Simulation summary

| Crystal | Space group | Functional | Remark | Result |
|---|---|---|---|---|
| zirconium silicon telluride–1L phosphorene interface | - | r²SCAN+rVV10 | - | work per unit area to rigidly separate the interface 0.313 J/m²; interface distance d 3.472 angstrom; contact work function 4.895 eV; sheet-induced vacuum level shift 0.019 eV |
| cobalt disilicide in contact with SiGe(100) | - | r²SCAN with HSE06 band edges | - | Schottky barrier to the conduction band 0.717 eV; Schottky barrier to the valence band 0.317 eV |
| monoclinic RbBe2P3O10 | C2/c | DFT-r2SCAN | - | static ε_r 5.2 |
| orthorhombic ZnSiO3 | Ibam | DFT-r2SCAN | elastically unstable | elastic constant C11 113 GPa; elastic constant C12 26.6 GPa; elastic constant C13 25.9 GPa; elastic constant C22 31.5 GPa; elastic constant C23 28.2 GPa; elastic constant C33 240 GPa |
| Y4Zn2GaAl | R-3m | DFT-r2SCAN | - | nearest-neighbour Y–Zn distance 3.05 angstrom; nearest-neighbour Y–Ga distance 3.06 angstrom; nearest-neighbour Y–Al distance 3.11 angstrom |
| monoclinic Mg2MoO4(SeO3) | P21 | DFT-r2SCAN | - | Mo-site V_zz -3.64 ×10²¹ V/m²; molybdenum electric field gradient (EFG) asymmetry parameter 0.87; absolute value of eQV_zz/h at the molybdenum nucleus 1.94 MHz; highest Mo NQR frequency 0.523 MHz; Se-site V_zz -36.5 ×10²¹ V/m²; selenium electric field gradient (EFG) asymmetry parameter 0.05 |
| orthorhombic BaYCuS3 | Cmcm | DFT-r2SCAN | - | energy above the ground-state hull 0.0 meV/atom; energy of cohesion 5.14 eV/atom; density 4.61 g/cm3 |
| orthorhombic Ra4Cu2Sc2O9 | Fmmm | DFT-r2SCAN | - | electron effective mass along c 3.5 mₑ; electron effective mass along b 8.7 mₑ |